Calculated properties

According to r²SCAN, Sc2HfNi4Ge2Si2 (space group Immm) has an elastic stiffness C11 of 280 GPa, an elastic stiffness C12 of 104 GPa, an elastic stiffness C13 of 83.7 GPa, an elastic stiffness C22 of 297 GPa, an elastic stiffness C23 of 73.8 GPa and an elastic stiffness C33 of 302 GPa.

According to r2SCAN+rVV10, Ba8Rh2O (space group C2/m) has an elastic stiffness C44 of 3.6 GPa, an elastic stiffness C55 of 2.4 GPa, an elastic stiffness C66 of 11.9 GPa, an elastic stiffness C15 of 2.0 GPa, an elastic stiffness C25 of -2.3 GPa and an elastic stiffness C35 of 0.0 GPa.

According to r2SCAN+rVV10, K2SmP2S7 (space group C2) has an elastic stiffness C11 of 61.1 GPa, an elastic stiffness C12 of 12.7 GPa, an elastic stiffness C13 of 7.0 GPa, an elastic stiffness C22 of 52.5 GPa, an elastic stiffness C23 of 8.7 GPa and an elastic stiffness C33 of 29.5 GPa.

At the r2SCAN+rVV10 level, PdBr2 (space group C2/c) shows an elastic stiffness C46 of -0.1 GPa.

According to r2SCAN+rVV10, KCuS (space group Pnma) has an elastic stiffness C11 of 20.8 GPa, an elastic stiffness C12 of 16.9 GPa, an elastic stiffness C13 of 19.1 GPa, an elastic stiffness C22 of 39.6 GPa, an elastic stiffness C23 of 18.1 GPa and an elastic stiffness C33 of 21.1 GPa.

At the r²SCAN level, Pt2PdSn (space group P4/mmm) shows an elastic stiffness C11 of 280 GPa, an elastic stiffness C12 of 163 GPa, an elastic stiffness C13 of 166 GPa, an elastic stiffness C33 of 283 GPa, an elastic stiffness C44 of 79.1 GPa and an elastic stiffness C66 of 89.2 GPa.

According to r²SCAN, YPd5Sn2 (space group Immm) has an elastic stiffness C44 of 34.8 GPa, an elastic stiffness C55 of 15.3 GPa and an elastic stiffness C66 of 48.5 GPa.

According to r²SCAN, NbRh5Ga4 (space group P4/mmm) has an elastic stiffness C11 of 352 GPa, an elastic stiffness C12 of 142 GPa, an elastic stiffness C13 of 165 GPa, an elastic stiffness C33 of 335 GPa, an elastic stiffness C44 of 104 GPa and an elastic stiffness C66 of 85.1 GPa.